Simulation summary

PBEsol gives hcp Zn in P63/mmc (remark: doubtful) an average DOS within approximately ±0.2 eV of the Fermi level of 0.175 states/eV per atom and an average electron speed at the Fermi level of 14.66 10⁵ m/s.
PBE gives VNbCN in Pmm2, no. 25 an average DOS within approximately ±0.2 eV of the Fermi level of 0.730 states/eV per atom and an average electron speed at the Fermi level of 2.599 10⁵ m/s.
r2SCAN gives EuAlSiH in P3m1 an elongation of the crystal's equilibrium form of 1, a flatness of the crystal's equilibrium form of 1.18, a weighted surface energy of the Wulff shape of 1.08 J m-2, a formation energy at a particle size of 5 nm of -0.417 eV/atom, a Wulff shape sphericity Ψ of 0.95 and a {0001} Wulff area fraction of 14 %.
HSE06 predicts that LiLaTi2O6 in R32, no. 155 has a theoretical band gap Eg of 3.8 eV.
HSE06 predicts that BaZnGe2Se6 in P1, no. 1 has a theoretical band gap Eg of 2.6 eV.
HSE06 predicts that Ba2LuSbO6 in Fm-3m, no. 225 has a theoretical minimum vertical gap between the valence and conduction bands of 5.50 eV, a theoretical band gap with SOC of 5.50 eV, a theoretical density of 7.59 g/cm³ and a signed distance to the hull of all other phases (positive above) of -102 meV per atom.
r2SCAN+rVV10 predicts that ZrSCl in Pmmn, no. 59 has an atomic volume of 22 A^3/atom.
r2SCAN predicts that MgPdCd in P-3m1, no. 164 has a theoretical density of 7.73 g/cm³, a cohesive energy of 2.76 eV/atom and a DOS(EF) of 0.30 per eV per atom.
r2SCAN+U predicts that CoScF6 in P-1, no. 2 has a theoretical band gap Eg of 2.4 eV.
PBEsol with the coupling to phonons gives scandium monoselenide in P6_3/mmc, no. 194 a γ of 4.48 mJ/(mol K²).
HSE06@PBE gives a nanosheet of In2SSe2 in Cm, no. 8 (1 layer) a theoretical Eg^dir of 1.661 eV.
VASP (PBEsol) predicts that ZnTe grown at 550 °C (anion share 1) with Li at a doping level of 10^19 cm⁻³ has a decimal logarithm of the hole number density per cubic centimetre of 19.01, an acceptor depth of 0.0447 eV and a supersaturation in energy terms of -0.333 eV.
r2SCAN gives Th3Pd3Sn2Ge in P6_3mc, no. 186 a magnetization M of 0.0 μB per atom.
anisotropic Eliashberg theory in PBEsol predicts that Zr2Ta5In in P4/mmm, no. 123 has an anisotropic Eliashberg Tc of 8.5 K.
r2SCAN gives MnBO3 in C2/c a theoretical density of 4.17 g/cm³ and a cohesive energy of 5.91 eV/atom.
PET-OMAD-S (machine-learned potential) predicts that B2 MgHg has a bulk elastic modulus of 52 GPa.